DFT results

r2SCAN+rVV10 run on BaCrUO7 (Cmcm) finished: mean atomic volume = 13.2 A^3/atom
rev-vdW-DF2 run on MoSeTe (R3m, No. 160) finished: average electron effective mass = 0.54 m_0